Calculated properties

K2NpHfS4 (P2/m, no. 10) | DFT-HSE06 | calculated band gap 0.00 eV